{"formula": "tetragonal TiNbFe2", "sg": "No. 123", "xc": "r2SCAN meta-GGA", "position of the reflectivity dip [nm]": 460, "reflectance at the dip minimum [%]": 51}
{"formula": "LiLaSn2", "sg": "Cmcm", "xc": "r2SCAN meta-GGA", "position of the reflectivity dip [nm]": 550, "reflectance at the dip minimum [%]": 47}
{"formula": "hexagonal Ag3Zn3In", "sg": "No. 176", "xc": "r2SCAN meta-GGA", "position of the reflectivity dip [nm]": 650, "reflectance at the dip minimum [%]": 66}
{"formula": "monoclinic La6BiAs5", "sg": "No. 12", "xc": "r2SCAN+rVV10", "position of the reflectivity dip [nm]": 520, "reflectance at the dip minimum [%]": 32}